DFT results

crystal  space group  method  bulk modulus K [GPa]
TaTeCl9  P-1  r2SCAN+rVV10  13
PdCo₂Hf₃  No. 123  r2SCAN  152